First-principles data

Formula; Space group; Case; lab value; Theory; Remark; Result
PPdS; #198; neutral sulfur monovacancy, 24-site supercell, all Δμ = 0 relative to the elemental phases; -; HSE06 hybrid DFT; doubtful: it includes the strain energy of another functional's geometry; formation enthalpy 1.86 eV
Ba2Si; Pnma; -; -; r²SCAN with spin–orbit coupling; The undoped crystal's own electrons and holes change the coefficient by 10 μV/K or more up to 10¹⁸ per cm³ at 300 K, up to 10¹⁹ at 600 K and up to 10²⁰ at 900 K, and the second set's often at heavier doping and lower temperature too. Those values, of which some even have their sign reversed, hang on the gap, and on giving electrons and holes the same relaxation time. r2SCAN usually makes a gap too narrow. HSE06 gives these bands a gap of 0.32 eV; "electrical conductivity per relaxation time σ/τ of the undoped material at 300 K 0.054 ×10¹⁸ per Ω m s; electrical conductivity per relaxation time σ/τ of the undoped material at 600 K 0.62 ×10¹⁸ per Ω m s; electrical conductivity per relaxation time σ/τ of the undoped material at 900 K 1.9 ×10¹⁸ per Ω m s"
Ga₄LaMn; #51; -; -; r2SCAN meta-GGA; -; "Ga 4s orbital occupancy per atom 1.1; centroid of the occupied Ga 4s PDOS (EF = 0) -6.16 eV; Ga 4p orbital occupancy per atom 2.0; centroid of the occupied Ga 4p PDOS (EF = 0) -3.17 eV"
N₈Sr₃Th₃U; #166; -; -; r2SCAN meta-GGA; -; me* 2.10 m_e
GeSiTb₂; #38; -; -; r2SCAN meta-GGA; 4f moments left out; net spin moment 0.00 μB/atom
AtBaF₅Pb₂; #129; -; -; r2SCAN meta-GGA; -; "average QTAIM charge of Ba 1.75 e; average QTAIM charge of Pb 1.45 e; average QTAIM charge of At -0.61 e; average QTAIM charge of F -0.81 e"
RuAl2; Fddd; -2% biaxial strain in the (001) plane; -; r2SCAN meta-GGA; -; "longest Ru bond length in the first coordination shell 2.661 Å; strain perpendicular to the (001) plane 0.988 %"
MgAg(100) on a GaSb(110) substrate; -; -; -; r²SCAN+rVV10; -; "smallest cross-interface atomic separation 2.53 Å; interfacial dipole -0.23 eV"
Mo₂SeTe₃; #156; -; -; r²SCAN+rVV10; -; specific heat cv at 298 K 0.215 J/(g K)
AlCrNiO₄; #91; -; -; HSE06 hybrid DFT; -; "maximum absolute site-projected moment within Cr spheres 2.45 Bohr magnetons; maximum absolute site-projected moment within Ni spheres 1.70 Bohr magnetons"
Fe₂O₅Tc; #165; -; -; r²SCAN+U; -; "shear modulus G 89 GPa; Young modulus 233 GPa"
CdO₁₄P₄V₂; #2; temp. 300 K; -; r²SCAN+U; -; "median heat-carrier MFP 3.5 nm; median group velocity of heat-carrying phonons 2.4 km s⁻¹; thermal-conductivity-weighted median phonon lifetime 1.5 ps"
CeHTe; #194; -; -; MACE-MPA-0 (machine-learned potential); -; atomic volume 21.3 Å³/atom
kyanite (Al₂O₅Si); -; -; formation enthalpy = -3.347 eV/atom (disthene (kyanite), 298 K); optB86b-vdW; doubtful: it includes the strain energy of another functional's geometry; E_f -3.17 eV atom⁻¹
Mn4Al3Si; P4/mmm; -; -; DFT (PBEsol); -; net spin moment 0.76 μB/atom
chalcopyrite AgGaSe2; I-42d; -; bulk modulus = 59.8 GPa (chalcopyrite); r2SCAN meta-GGA; -; "frequency-pressure slope of the highest phonon mode 6.6 cm-1/GPa; mode gamma of the highest-energy phonon 1.58; lowest mode Grüneisen parameter γi, excluding modes below 50 cm-1 0.1; B 58 GPa"